With r2SCAN, we obtain for Ca3Pd12Ag [Pmmm] a cell volume V (Z = 1) of 266.4 Å³.
With r2SCAN, we obtain for Mg<sub>3</sub>Rh [Cmcm, No. 63] a cell volume V (16 atoms) of 295.8 Å³ and a volume per atom of 18.49 Å³.
Calculations on AuSnP [Cc, No. 9] with optB86b-vdW yield a cell volume V of 276.4 Å³ and a number of formula units Z of 4.
With r2SCAN, we obtain for LiHfPtAl [P6<sub>3</sub>mc, No. 186] a cell volume V (Z = 2) of 132.6 Å³ and a volume per atom of 16.57 Å³.
With Stillinger-Weber (force field), we obtain for Zn<sub>2</sub>HgTe<sub>3</sub> [I-4m2, No. 119] a cell volume V of 360.8 Å³, a number of formula units Z of 2 and a volume per atom of 30.06 Å³.
With r2SCAN, we obtain for MgCN2 [I-42d] a cell volume V of 121.9 Å³ and a number of formula units Z of 4.
With r2SCAN+rVV10, we obtain for CsAgCdO<sub>2</sub> [C2/m, No. 12] a cell volume V of 403.3 Å³ and a number of atoms in the cell of 20.
With r2SCAN, we obtain for InGa<sub>2</sub> [C2/m, No. 12] a cell volume V (6 atoms) of 124.3 Å³ and a volume per atom of 20.72 Å³.
With PBEsol, we obtain for Mg2PAt [I-42d] a cell volume V (16 atoms) of 497.3 Å³.
With PBEsol, we obtain for Sc<sub>2</sub>Hf<sub>3</sub>Fe [P6<sub>3</sub>/mmc, No. 194] a cell volume V of 241.9 Å³ and a number of formula units Z of 2.
With r2SCAN+U, we obtain for YFe<sub>2</sub>O<sub>5</sub> [Pbam, No. 55] a cell volume V (Z = 4) of 360.3 Å³.
With rSCAN, we obtain for Ta2NbC3 [P-3m1] a cell volume V (6 atoms) of 67.21 Å³.
Calculations on VFe<sub>6</sub>Pd<sub>12</sub> [R-3, No. 148] with r2SCAN yield a cell volume V (hexagonal axes) of 807.7 Å³, a number of formula units Z of 3 and a volume per atom of 14.17 Å³.
Calculations on SrNiBr<sub>6</sub> [R-3m, No. 166] with HSE06 (remark: doubtful: it relaxed to a cell whose proportions differ from the given one's by over 8%) yield a cell volume V (hexagonal axes, 24 atoms) of 833.9 Å³.
With PBEsol, we obtain for PdNi<sub>2</sub>AgSn<sub>2</sub> [Cmmm, No. 65] a cell volume V of 210.0 Å³, a number of atoms in the cell of 12 and a volume per atom of 17.50 Å³.
Calculations on MnCl2 [P-1] with PBE yield a cell volume V of 413.3 Å³, a number of atoms in the cell of 18 and a volume per atom of 22.96 Å³.
Calculations on PtIn<sub>8</sub>Pb<sub>2</sub> [P4/mmm, No. 123] with r2SCAN yield a cell volume V (11 atoms) of 292.8 Å³ and a volume per atom of 26.62 Å³.
Calculations on YNi2Si2 [I4/mmm] with PBEsol yield a cell volume V of 145.4 Å³ and a number of atoms in the cell of 10.
With PBEsol, we obtain for IrNiSi [P4/nmm, No. 129] a cell volume V (6 atoms) of 73.18 Å³.
With r2SCAN, we obtain for AgZn<sub>7</sub> [Fm-3m, No. 225] a cell volume V of 465.6 Å³ and a number of formula units Z of 4.
With r2SCAN, we obtain for CaYNi<sub>2</sub>Ga<sub>2</sub> [P4mm, No. 99] a cell volume V of 115.5 Å³ and a number of atoms in the cell of 6.
With SevenNet-0 (machine-learned potential), we obtain for LuRu<sub>2</sub>P<sub>2</sub> [I4/mmm, No. 139] a cell volume V of 154.1 Å³ and a number of formula units Z of 2.
With r2SCAN, we obtain for corundum-type In2O3 [R-3c] a cell volume V (hexagonal axes, 30 atoms) of 384.4 Å³.
Calculations on Hf<sub>6</sub>Rh<sub>7</sub>Al<sub>16</sub> [Fm-3m, No. 225] with r2SCAN yield a cell volume V (Z = 4) of 1824 Å³ and a volume per atom of 15.72 Å³.